{"formula": "amorphous Si0.9B0.1O1.42N0.35 on GaN", "xc": "dielectric-dependent PBE0", "remark": "a learned potential made the glass", "calculated gate dielectric bandgap [eV]": 7.798}